Calculated properties

| Crystal | Space group | Method | Vibrational free energy (50 K) [meV/atom] | Vibrational free energy (100 K) [meV/atom] | Vibrational free energy (200 K) [meV/atom] | Vibrational free energy (298 K) [meV/atom] | Vibrational free energy (600 K) [meV/atom] | Vibrational free energy (1000 K) [meV/atom] |
|---|---|---|---|---|---|---|---|---|
| Ba1 Mn1 O24 Sr7 Ti7 | #160 | r²SCAN+U | 59 | 58 | 47 | 29 | -65 | -246 |
| Mn1 O2 S2 Sr2 Zn1 | #156 | r2SCAN | 42 | 39 | 23 | -2 | -121 | -337 |
| Rb2Ni(SO4)2·6H2O | P21/c | r²SCAN+U | 172 | 170 | 161 | 147 | 79 | -55 |
| C4 Cs1 F9 O3 S1 | #4 | r²SCAN+rVV10 | 98 | 94 | 81 | 62 | -27 | -194 |